Simulation summary

At the r²SCAN level, ScSI (Pmmn) shows a cell volume V of 186.5 Å³ and a number of formula units Z of 2.
At the MACE-MPA-0 (machine-learned potential) level, lithium monoboride (LiB) (P6₃/mmc) shows a cell volume V of 43.35 Å³ and a number of formula units Z of 2.